DFT results

According to DFT (r2SCAN), the (221) surface plane of L12 GaFe3 has a surface energy of 2.21 J/m².
According to DFT (r2SCAN), the (30-31) surface plane of Co4MnTh [P-6m2, No. 187] has a surface energy of 1.97 J/m².
At the DFT (r2SCAN) level, the (100) surface of UO3 [Pm-3m] shows a surface energy of 0.51 J/m².
At the DFT (r2SCAN) level, the (011) surface plane of Zn2MgRb2Si2H10 [P-1, No. 2] shows a surface energy of 0.25 J/m².
According to DFT (r2SCAN), the (101) surface plane of AlPt4Ge3 [Pm, No. 6] has a surface energy of 1.41 J/m².
According to DFT (r2SCAN), the (010) surface plane of Sn4Cu4La3 [Immm, No. 71] has a surface energy of 1.03 J/m².
At the DFT (r2SCAN) level, the (110) surface plane of L12 Rh3Sc (top layer half a layer of Rh, then ScRh) shows a surface energy of 2.23 J/m².
At the EAM (force field) level, the (110) surface of Ti3Co2Al [P4/mmm] (8.0 Å film) shows a surface energy of 1.50 J/m².
At the DFT (PBEsol) level, the (110) surface plane of Ag2Mn2AsS6 [C2/m, No. 12] (thickness t = 10.1 Å) (remark: not the ground state) shows a surface energy of 0.44 J/m².
According to DFT (r2SCAN), the (113) surface plane of Al7Sr2Ge [P4mm, No. 99] has a surface energy of 0.78 J/m².
According to DFT (r2SCAN), the (211) surface plane of Al16Ga15ScAs32 [I-42m, No. 121] has a surface energy of 0.94 J/m².
At the DFT (r2SCAN) level, the (101) surface plane of MoSn2O6 [P42/mnm, No. 136] shows a surface energy of 0.54 J/m².